tetragonal V4GaB (P4/mcc, #124) by DFT (r2SCAN) -> unit cell volume 146.0 Å³, number of formula units Z 2
triclinic rubidium dihydrogen phosphite (P1, #1) by hybrid DFT (HSE06) -> unit cell volume (Z = 1) 107.5 Å³
tetragonal FeIr5In4 (P4/mmm, #123) by DFT (r2SCAN) -> unit cell volume (Z = 1) 161.3 Å³
SnGe2STe2 (Imm2) by PET-MAD-S 1.6 (machine-learned potential) -> unit cell volume (Z = 2) 327.9 Å³